Nd₂CeRb₂Se₆ (space group C2/m) by r²SCAN+rVV10 shifted to the HSE06 gap (remark: 4f levels left out) -> calculated absorption threshold measured from the band-gap energy 0.17 eV, lowest photon energy with direct absorption coefficient α_dir ≥ 10 μm⁻¹ 2.57 eV, absorption coefficient at 589 nm from direct transitions 0.00 per μm, theoretical maximum power conversion efficiency of a 0.5 μm thick solar cell from direct absorption 16.3 %